| Compound | Symmetry | Case | Theory | Remark | Barrier to splitting gaseous N2 in r2SCAN [eV] | Barrier to splitting adsorbed N2 in r2SCAN [eV] | Transition-state energy for splitting N2 in r2SCAN [eV] | Energy of N2's fragments side by side in r2SCAN [eV] |
|---|---|---|---|---|---|---|---|---|
| orthorhombic TaMoFeCoSi2 | #31 | (120) surface plane | r2SCAN | on (120), next to Co, Fe, Mo, Si and Ta | 0.38 | 1.13 | 0.38 | -1.39 |